According to r2SCAN, orthorhombic Hf2TiIn3 [Cmmm, no. 65] has an elastic stiffness constant C11 of 156 GPa, an elastic stiffness constant C12 of 81.6 GPa, an elastic stiffness constant C13 of 68.7 GPa, an elastic stiffness constant C22 of 156 GPa, an elastic stiffness constant C23 of 70.9 GPa and an elastic stiffness constant C33 of 160 GPa. According to r2SCAN, monoclinic MgV2Se4 [C2/m, no. 12] has an elastic stiffness constant C44 of 47.6 GPa, an elastic stiffness constant C55 of 39.7 GPa, an elastic stiffness constant C66 of 27.7 GPa, an elastic stiffness constant C15 of -5.0 GPa, an elastic stiffness constant C25 of 1.3 GPa and an elastic stiffness constant C35 of -6.3 GPa. According to r2SCAN+U, monoclinic MgTi11O20 [Cm, no. 8] has an elastic stiffness constant C44 of 69.5 GPa, an elastic stiffness constant C55 of 39.2 GPa, an elastic stiffness constant C66 of 73.4 GPa, an elastic stiffness constant C15 of 0.0 GPa, an elastic stiffness constant C25 of 1.0 GPa and an elastic stiffness constant C35 of 3.1 GPa. At the r2SCAN level, cubic HoB12 [Fm-3m, no. 225] shows an elastic stiffness constant C11 of 445 GPa, an elastic stiffness constant C12 of 116 GPa and an elastic stiffness constant C44 of 252 GPa. At the r2SCAN level, hexagonal Zr3RhPt2Al3 [P-62m, no. 189] shows an elastic stiffness constant C11 of 239 GPa, an elastic stiffness constant C12 of 107 GPa, an elastic stiffness constant C13 of 152 GPa, an elastic stiffness constant C33 of 182 GPa and an elastic stiffness constant C44 of 88.4 GPa. At the r2SCAN+U level, triclinic MgV4O8F4 [P1, no. 1] shows an elastic stiffness constant C44 of 41.3 GPa, an elastic stiffness constant C55 of 47.1 GPa, an elastic stiffness constant C66 of 36.8 GPa, an elastic stiffness constant C14 of 7.0 GPa, an elastic stiffness constant C15 of 10.6 GPa and an elastic stiffness constant C16 of -3.9 GPa. According to r2SCAN, TiTaVRh [P4mm] has an elastic stiffness constant C11 of 281 GPa, an elastic stiffness constant C12 of 147 GPa, an elastic stiffness constant C44 of 74.2 GPa and an elastic stiffness constant C66 of 77.9 GPa. At the r2SCAN level, orthorhombic CoGaAl2 [Cmcm, no. 63] shows an elastic stiffness constant C44 of 72.2 GPa, an elastic stiffness constant C55 of 99.7 GPa and an elastic stiffness constant C66 of 87.4 GPa. At the r2SCAN+rVV10 level, triclinic C16H36Ag2N8O8 [P-1, no. 2] shows an elastic stiffness constant C24 of -2.5 GPa, an elastic stiffness constant C25 of 1.5 GPa, an elastic stiffness constant C26 of 0.8 GPa, an elastic stiffness constant C34 of 1.2 GPa, an elastic stiffness constant C35 of -2.9 GPa and an elastic stiffness constant C36 of 0.2 GPa. According to r2SCAN, triclinic NaErP2S6 [P-1, no. 2] has an elastic stiffness constant C11 of 52.6 GPa, an elastic stiffness constant C12 of 14.7 GPa, an elastic stiffness constant C13 of 17.7 GPa, an elastic stiffness constant C22 of 55.4 GPa, an elastic stiffness constant C23 of 25.3 GPa and an elastic stiffness constant C33 of 57.4 GPa. At the r2SCAN+rVV10 level, orthorhombic Ga2Te2S [Imm2, no. 44] shows an elastic stiffness constant C44 of 21.8 GPa, an elastic stiffness constant C55 of 23.1 GPa and an elastic stiffness constant C66 of 10.8 GPa. At the r2SCAN level, monoclinic BiInO4 [P2/c, no. 13] shows an elastic stiffness constant C11 of 215 GPa, an elastic stiffness constant C12 of 125 GPa, an elastic stiffness constant C13 of 129 GPa, an elastic stiffness constant C22 of 199 GPa, an elastic stiffness constant C23 of 83.1 GPa and an elastic stiffness constant C33 of 241 GPa. According to r2SCAN, Ca2CuTaO6 [P21/m] has an elastic stiffness constant C46 of 4.9 GPa. According to r2SCAN, trigonal Li2GeF6 [P321, no. 150] has an elastic stiffness constant C11 of 100 GPa, an elastic stiffness constant C12 of 35.6 GPa, an elastic stiffness constant C13 of 27.4 GPa, an elastic stiffness constant C33 of 75.3 GPa, an elastic stiffness constant C44 of 24.6 GPa and an elastic stiffness constant C14 of 1.2 GPa. At the r2SCAN level, orthorhombic CrUSe3 [Pnma, no. 62] shows an elastic stiffness constant C11 of 133 GPa, an elastic stiffness constant C12 of 61.8 GPa, an elastic stiffness constant C13 of 54.0 GPa, an elastic stiffness constant C22 of 114 GPa, an elastic stiffness constant C23 of 45.3 GPa and an elastic stiffness constant C33 of 89.6 GPa. According to r2SCAN, K2Mo2O7 [P-1] has an elastic stiffness constant C24 of -12.0 GPa, an elastic stiffness constant C25 of -2.7 GPa, an elastic stiffness constant C26 of 3.3 GPa, an elastic stiffness constant C34 of -1.8 GPa, an elastic stiffness constant C35 of 3.5 GPa and an elastic stiffness constant C36 of 5.3 GPa. According to r2SCAN, Y4Au3Ga [Pmm2] has an elastic stiffness constant C44 of 46.7 GPa, an elastic stiffness constant C55 of 3.4 GPa and an elastic stiffness constant C66 of 49.9 GPa. At the r2SCAN+rVV10 level, monoclinic Ge(SO4)2 [C2/c, no. 15] shows an elastic stiffness constant C44 of 9.5 GPa, an elastic stiffness constant C55 of 36.7 GPa, an elastic stiffness constant C66 of 4.5 GPa, an elastic stiffness constant C15 of -29.3 GPa, an elastic stiffness constant C25 of -5.5 GPa and an elastic stiffness constant C35 of -30.6 GPa. According to r2SCAN+rVV10, triclinic C12H10Br3N2Sb [P-1, no. 2] has an elastic stiffness constant C24 of 0.0 GPa, an elastic stiffness constant C25 of 1.0 GPa, an elastic stiffness constant C26 of 21.5 GPa, an elastic stiffness constant C34 of -0.1 GPa, an elastic stiffness constant C35 of 0.6 GPa and an elastic stiffness constant C36 of -2.5 GPa. At the r2SCAN+rVV10 level, CsHg5Cl11 [C2/m] shows an elastic stiffness constant C44 of 5.7 GPa, an elastic stiffness constant C55 of 9.9 GPa, an elastic stiffness constant C66 of 9.0 GPa, an elastic stiffness constant C15 of 1.9 GPa, an elastic stiffness constant C25 of 1.3 GPa and an elastic stiffness constant C35 of -1.8 GPa. According to r2SCAN, Ca2YSbO6 [R3] has an elastic stiffness constant C15 of -9.6 GPa. At the r2SCAN level, cubic Nb6CoAl [Pm-3, no. 200] shows an elastic stiffness constant C11 of 318 GPa, an elastic stiffness constant C12 of 106 GPa and an elastic stiffness constant C44 of 61.8 GPa. According to r2SCAN, monoclinic Sc2Pd2Si [C2/c, no. 15] has an elastic stiffness constant C46 of 7.2 GPa. According to r2SCAN, orthorhombic Sr3VN3 [Cmcm, no. 63] has an elastic stiffness constant C11 of 126 GPa, an elastic stiffness constant C12 of 49.5 GPa, an elastic stiffness constant C13 of 46.4 GPa, an elastic stiffness constant C22 of 137 GPa, an elastic stiffness constant C23 of 46.0 GPa and an elastic stiffness constant C33 of 146 GPa. At the r2SCAN level, orthorhombic Sr4CuIn3 [Pmm2, no. 25] shows an elastic stiffness constant C44 of 12.6 GPa, an elastic stiffness constant C55 of 15.5 GPa and an elastic stiffness constant C66 of 22.8 GPa. At the r2SCAN level, Ni9CuSb2 [P4/mmm] shows an elastic stiffness constant C11 of 285 GPa, an elastic stiffness constant C12 of 135 GPa, an elastic stiffness constant C13 of 153 GPa, an elastic stiffness constant C33 of 263 GPa, an elastic stiffness constant C44 of 107 GPa and an elastic stiffness constant C66 of 93.9 GPa. According to r2SCAN+rVV10, orthorhombic BaRhBi2 [Cmcm, no. 63] has an elastic stiffness constant C11 of 79.9 GPa, an elastic stiffness constant C12 of 40.0 GPa, an elastic stiffness constant C13 of 42.9 GPa, an elastic stiffness constant C22 of 96.2 GPa, an elastic stiffness constant C23 of 52.7 GPa and an elastic stiffness constant C33 of 102 GPa. At the r2SCAN level, tetragonal TaNiPtCu [I-4m2, no. 119] shows an elastic stiffness constant C11 of 272 GPa, an elastic stiffness constant C12 of 233 GPa, an elastic stiffness constant C13 of 201 GPa, an elastic stiffness constant C33 of 368 GPa, an elastic stiffness constant C44 of 103 GPa and an elastic stiffness constant C66 of 146 GPa. At the r2SCAN level, orthorhombic Ca3Al11 [Immm, no. 71] shows an elastic stiffness constant C11 of 99.6 GPa, an elastic stiffness constant C12 of 43.4 GPa, an elastic stiffness constant C13 of 45.1 GPa, an elastic stiffness constant C22 of 108 GPa, an elastic stiffness constant C23 of 40.5 GPa and an elastic stiffness constant C33 of 95.0 GPa. At the r2SCAN level, monoclinic InB3O6 [C2, no. 5] shows an elastic stiffness constant C46 of -4.1 GPa. According to r2SCAN, trigonal Pb5Ge3O11 [P3, no. 143] has an elastic stiffness constant C15 of -2.0 GPa. At the r2SCAN level, orthorhombic Ni2SiP [Pbca, no. 61] shows an elastic stiffness constant C44 of 69.1 GPa, an elastic stiffness constant C55 of 123 GPa and an elastic stiffness constant C66 of 77.2 GPa.